DFT results

Calculations on Cu4TiTe4 (space group P-43m, #215) with DFT-r2SCAN yield a heat of formation of -0.34 eV atom⁻¹.

Calculations on Y2Ru2B2C (space group C2/m, #12) with DFT-r2SCAN yield a heat of formation of -0.57 eV atom⁻¹.

Calculations on KCu4(PO4)3 (space group P-1, #2) with r2SCAN+U yield a heat of formation of -1.89 eV atom⁻¹.

Calculations on Ge4S2SeTe (space group P4mm, #99) with DFT-r2SCAN yield a heat of formation of -0.09 eV atom⁻¹.

Calculations on Ru4NiAl5 (space group C2/m) with N12 yield a heat of formation of -0.71 eV atom⁻¹.

With vdW-DF-cx, we obtain for polydymite (trinickel tetrasulfide) a heat of formation of -0.47 eV atom⁻¹. Experiment gives Ni3S4 (Fd-3m) a formation enthalpy of -301.2 kJ/mol (298 K).

Calculations on Na2UPuSe4 (space group P2/m, #10) with r2SCAN+rVV10 yield a heat of formation of -1.67 eV atom⁻¹.

Calculations on Na5AmO4 (space group Immm) with DFT-r2SCAN yield a heat of formation of -1.81 eV atom⁻¹.

Calculations on Bi3AuS5 (space group C2/m, #12) with r2SCAN+rVV10 yield a heat of formation of -0.34 eV atom⁻¹.

With r2SCAN+rVV10, we obtain for Zr3IrAu2Zn3 (space group P-62m) a heat of formation of -0.55 eV atom⁻¹.

Calculations on Na6BeS4 (space group P6_3mc, #186) with DFT-r2SCAN yield a heat of formation of -1.27 eV atom⁻¹.

With DFT-r2SCAN, we obtain for NbPt3 (space group P21/m) a heat of formation of -0.72 eV atom⁻¹.

With AM05, we obtain for Ti6HfAl (space group P-6m2, #187) ((1+1) SL) (remark: doubtful: it includes the strain energy of another functional's geometry) a heat of formation of -0.07 eV atom⁻¹.

With DFT-r2SCAN, we obtain for Li2Zn2PSb (space group R3m, #160) a heat of formation of -0.50 eV atom⁻¹.

Calculations on Zr2CoSi (space group P2_1/m, #11) (spin polarisation off) with DFT-r2SCAN yield a heat of formation of -0.61 eV atom⁻¹.

Calculations on CoAlTeO6 (space group C2/c, #15) with r2SCAN+U yield a heat of formation of -1.72 eV atom⁻¹.

With vdW-DF-cx, we obtain for PdAlF6 (space group C2/m, #12) a heat of formation of -2.44 eV atom⁻¹.

With DFT-r2SCAN, we obtain for RbNaSO4 (space group P31c, #159) a heat of formation of -1.98 eV atom⁻¹.

Calculations on actinium fluoride (AcF3) (space group P6_3/mmc, #194) with DFT-r2SCAN yield a heat of formation of -4.57 eV atom⁻¹.

Calculations on YbBr3 (space group R-3) with r2SCAN+rVV10 yield a heat of formation of -1.87 eV atom⁻¹. Measurements on YbBr3 (R-3) find a formation enthalpy of -775 kJ/mol (298 K).

Calculations on Mg8Zn7GeSi16As32 (space group I-4, #82) with r2SCANh yield a heat of formation of -0.32 eV atom⁻¹.

Calculations on MgBe5S2Te4 (space group P3m1, #156) with vdW-DF2 yield a heat of formation of -0.62 eV atom⁻¹.

With DFT-r2SCAN, we obtain for Ti5VFe4 (space group P4/mmm) a heat of formation of -0.17 eV atom⁻¹.

Calculations on La2C2Se (space group C2/c) with DFT-r2SCAN yield a heat of formation of -1.15 eV atom⁻¹.

Calculations on LiZrCu4 (space group F-43m, #216) with DFT-HSE06 (remark: doubtful: it includes the strain energy of another functional's geometry) yield a heat of formation of -0.05 eV atom⁻¹.

With vdW-DF-cx, we obtain for C13H6S12 (space group P-1, #2) (remark: doubtful: it includes the strain energy of another functional's geometry) a heat of formation of 0.19 eV atom⁻¹.

With RPA@r2SCAN, we obtain for Na4HF3 (space group Pm-3m) a heat of formation of -2.30 eV atom⁻¹.

With DFT-HSE06, we obtain for HfZrPtSe6 (space group P3m1, #156) (remark: doubtful: it includes the strain energy of another functional's geometry) a heat of formation of -1.19 eV atom⁻¹.

With vdW-DF3-opt2, we obtain for lanthanum nickel carbide (LaNiC2) (space group Amm2, #38) a heat of formation of -0.32 eV atom⁻¹.

With r2SCAN+U, we obtain for La2NiCoO6 (space group P2_1/c, #14) a heat of formation of -2.53 eV atom⁻¹.

Calculations on MgLa2Ga3 (space group P4/mmm, #123) with DFT-r2SCAN yield a heat of formation of -0.48 eV atom⁻¹.

With DFT-r2SCAN, we obtain for magnesium nitride (Mg3N2) (space group P6_3/mmc, #194) a heat of formation of -0.85 eV atom⁻¹. Experimentally, Mg3N2 (Ia-3) has a formation enthalpy of -460 kJ/mol, or -0.954 eV/atom (298 K).